Calculated properties

With PET-MAD-S 1.6 (machine-learned potential), we obtain for SrPbS3 in R3m a cell volume (hexagonal axes, 15 atoms) of 372.5 Å³ and a volume per atom of 24.83 Å³. With rev-vdW-DF2, we obtain for trigonal WMoSe2S2 in P3m1, trigonal a unit cell volume of 114.9 Å³ and a number of atoms in the cell of 6. With r²SCAN, we obtain for NaYZrSbBr in I4/mmm a unit cell volume (20 atoms) of 532.0 Å³ and a volume per atom of 26.60 Å³. With PET-OMat-S (machine-learned potential), we obtain for tetragonal MgScCu2 in P4/mmm, tetragonal a cell volume V of 66.29 Å³ and a number of atoms in the cell of 4. With r2SCAN+rVV10, we obtain for Rh2Pd3Bi4 in C2/m a volume of the unit cell (Z = 2) of 372.8 Å³. Calculations on rhombohedral NaLiNb2O6 in R3, rhombohedral with MACE-MPA-0 (machine-learned potential) yield a conventional cell volume (hexagonal axes) of 359.7 Å³, a number of atoms in the cell of 30 and a volume per atom of 11.99 Å³. Calculations on rhombohedral NbRu3 in R-3m, rhombohedral with r2SCAN-L yield a volume of the unit cell (hexagonal axes) of 177.0 Å³ and a number of formula units Z of 3. Calculations on monoclinic Sr2Y2O5 in C2/m, monoclinic with AM05 yield a volume of the unit cell (Z = 2) of 285.4 Å³ and a volume per atom of 15.86 Å³. Calculations on orthorhombic CdZn2Te3 in Imm2, orthorhombic with r2SCAN+rVV10 yield a volume of the unit cell of 361.2 Å³ and a number of atoms in the cell of 12. With GGA-PBEsol, we obtain for Au4Co5Sn3 in P3m1 a unit-cell volume of 186.1 Å³, a number of formula units Z of 1 and a volume per atom of 15.51 Å³. Calculations on triclinic Hf3Te5 in P-1, triclinic with r2SCAN+rVV10 yield a unit-cell volume (Z = 4) of 915.8 Å³ and a volume per atom of 28.62 Å³. Calculations on monoclinic Sb2Se2Te in C2/m, monoclinic with PET-OMAD-S+D3(BJ) (machine-learned potential) yield a volume of the conventional unit cell of 263.0 Å³, a number of atoms in the cell of 10 and a volume per atom of 26.30 Å³. Calculations on cubic CdH in F-43m, cubic with r²SCAN yield a cell volume V (8 atoms) of 117.5 Å³. With MACE-MPA-0 (machine-learned potential), we obtain for AgInSeTe in R3m a unit cell volume (hexagonal axes) of 386.9 Å³ and a number of atoms in the cell of 12. With EAM (force field), we obtain for Co12Ni3Pd in P-6m2 a cell volume V of 181.9 Å³ and a number of atoms in the cell of 16. Calculations on tetragonal HfNbMo2 in P4/mmm, tetragonal with HISS+SOC yield a volume of the conventional unit cell of 69.03 Å³, a number of atoms in the cell of 4 and a volume per atom of 17.26 Å³. Calculations on B1 NbC with DFT-LDA yield a volume of the conventional unit cell of 86.68 Å³ and a number of formula units Z of 4. With DFT-LDA, we obtain for orthorhombic AgPt2Cu in Pmmm, orthorhombic a unit cell volume of 57.00 Å³ and a number of formula units Z of 1. With PET-OMat-S (machine-learned potential), we obtain for trigonal MgCd3Cu2O6 in P3m1, trigonal a volume of the unit cell of 168.3 Å³ and a number of formula units Z of 1. With PET-MAD-S 1.6 (machine-learned potential), we obtain for La4PoTe3 in Pm-3m a cell volume V (8 atoms) of 273.7 Å³. With r²SCAN, we obtain for orthorhombic Ti3Tc in Immm, orthorhombic a volume of the unit cell (8 atoms) of 128.6 Å³. Calculations on orthorhombic Cr2SiO4 in Fddd, orthorhombic with HSE yield a unit cell volume of 625.5 Å³, a number of atoms in the cell of 56 and a volume per atom of 11.17 Å³. Calculations on orthorhombic Co2SiO4 in Pnma, orthorhombic with r2SCANh yield a unit cell volume of 292.0 Å³ and a number of atoms in the cell of 28. With r2SCAN+U+rVV10, we obtain for orthorhombic VO in Cmcm, orthorhombic a cell volume (Z = 4) of 79.04 Å³ and a volume per atom of 9.880 Å³.